formula & space group & theory & remark & B/G & compressional wave velocity [km/s] & S-wave velocity V$_{S}$ [km/s] & Debye sound velocity v$_{D}$ [km/s] & Debye temperature [K] & κ$_{min}$ [W/(m·K)] \\
\hline
HfPd$_{4}$Au$_{3}$ intermetallic & I4/mmm & r2SCAN & metallic, and in good metals electrons carry most of the heat & 3.58 & 3.93 & 1.77 & 2.00 & 234 & 0.64 \\
barium manganese titanium oxide Ba$_{4}$Mn$_{3}$TiO$_{12}$ & R$\bar{3}$m & r2SCAN+U & - & 1.80 & 6.19 & 3.50 & 3.89 & 494 & 1.3 \\